DFT results

According to r2SCAN+D3(BJ), AuAlF5 (P4/n) has a unit cell volume of 197.5 Å³ and a number of formula units Z of 2. At the PET-OMAD-S (machine-learned potential) level, Ta2V3W (R-3m) shows a cell volume V (hexagonal axes, Z = 3) of 273.8 Å³. According to HSE06 hybrid DFT, In2AlP3 (I-4m2) has a conventional cell volume (12 atoms) of 285.7 Å³ and a volume per atom of 23.81 Å³. At the r2SCAN meta-GGA level, Rb2CsRhF6 (Fm-3m) shows a unit cell volume (40 atoms) of 832.6 Å³. According to r2SCAN meta-GGA, NbRe5N3 (P63mc) has a cell volume V of 209.5 Å³ and a number of atoms in the cell of 18. At the DFT (PBEsol) level, SrInAlTeSe3 (Aem2) shows a unit cell volume (28 atoms) of 821.6 Å³. According to SOGGA, Pd2CuAl3 (P4/mmm) has a unit cell volume (Z = 1) of 81.68 Å³. According to PET-OMAD-S (machine-learned potential), antifluorite dipotassium telluride has a unit-cell volume of 530.0 Å³ and a number of atoms in the cell of 12. At the HSE06 hybrid DFT level, La4Ni2Zn2BC (I4/mmm) shows a cell volume V (20 atoms) of 436.5 Å³. At the PBE0-1/3 level, LiCuIn2Se4 (I-42m) shows a conventional cell volume of 403.5 Å³ and a number of formula units Z of 2. According to TM, Zr2RuIn (P4/mmm) has a cell volume V of 78.45 Å³ and a number of atoms in the cell of 4. According to DFT (PBEsol), TaSiCSn (Pmm2) has a cell volume of 66.07 Å³, a number of atoms in the cell of 4 and a volume per atom of 16.52 Å³. At the r2SCAN meta-GGA level, rock-salt scandium monosulphide shows a cell volume V of 141.3 Å³, a number of atoms in the cell of 8 and a volume per atom of 17.66 Å³. At the DFT (PBEsol) level, BaSrHfTiO6 (I-4) shows a cell volume V of 261.6 Å³ and a number of formula units Z of 2. At the HSE06 hybrid DFT level, Ba2CoSi (R3m) shows a unit cell volume (hexagonal axes, Z = 3) of 406.1 Å³ and a volume per atom of 33.84 Å³. At the r2SCAN meta-GGA level, NiIrGe2 (P21/m) shows a unit cell volume of 117.1 Å³ and a number of formula units Z of 2. At the mBEEF level, Ca2PdInN (P4/mmm) shows a cell volume V (5 atoms) of 101.8 Å³ and a volume per atom of 20.36 Å³. At the r2SCAN meta-GGA level, SbAsO4 (C2/c) shows a cell volume V (Z = 4) of 296.9 Å³ and a volume per atom of 12.37 Å³. At the DFT (PBEsol) level, TaAu2 (Immm) shows a unit-cell volume of 100.9 Å³, a number of atoms in the cell of 6 and a volume per atom of 16.81 Å³. At the MACE-MPA-0 (machine-learned potential) level, Sc2AsSb (Imma) shows a unit-cell volume of 740.2 Å³, a number of formula units Z of 8 and a volume per atom of 23.13 Å³. According to PBE+D3(BJ), cubic diamond (carbon) has a cell volume of 45.13 Å³ and a number of atoms in the cell of 8. According to DFT (PBEsol), La2Cr2O3S2 (I4/mmm) (remark: not the ground state; doubtful: the cells may be in different spin or electronic states, so their differences needn't come from the stated change) has a unit cell volume of 266.2 Å³, a number of formula units Z of 2 and a volume per atom of 14.79 Å³. At the MACE-MPA-0 (machine-learned potential) level, Mn2CoSn (F-43m) shows a unit cell volume (Z = 4) of 220.9 Å³. According to SG4, LaAuZn2Sn (I4mm) has a volume of the unit cell (Z = 2) of 214.5 Å³ and a volume per atom of 21.45 Å³. According to rev-vdW-DF2, ZrPdS4 (P2/m) has a unit-cell volume (6 atoms) of 120.5 Å³. At the DFT-LDA level, Sn2SSe (P4/nmm) shows a volume of the unit cell of 194.5 Å³ and a number of formula units Z of 2. At the r2SCAN meta-GGA level, CuHg2AlSe4 (Cm) shows a unit cell volume (Z = 2) of 406.3 Å³. According to HSE06+D3, face-centered cubic krypton has a conventional cell volume (4 atoms) of 222.4 Å³. At the r2SCAN meta-GGA level, ZrTi2N (Cmmm) shows a volume of the unit cell of 121.1 Å³, a number of formula units Z of 2 and a volume per atom of 15.14 Å³. At the DFT (PBEsol) level, mercury monoxide (I4/m) shows a unit cell volume (16 atoms) of 315.3 Å³. At the PET-MAD-S 1.6 (machine-learned potential) level, Sc3In2N5 (C2/m) shows a conventional cell volume of 236.4 Å³ and a number of formula units Z of 2. According to CAM-B3LYP, RbK2F3 (Immm) has a volume of the conventional unit cell (12 atoms) of 255.6 Å³.